Y12Ni5Bi (Immm)
functional: DFT (r2SCAN)
mean atomic volume: 25 Å³/atom

InMg3 (I4/mmm, No. 139)
functional: DFT (r2SCAN)
mean atomic volume: 22 Å³/atom